First-principles data

At the r2SCAN+rVV10 level, Al3CuNb2 (P63/mmc) shows a unit cell volume of 180.0 Å³ and a number of atoms in the cell of 12.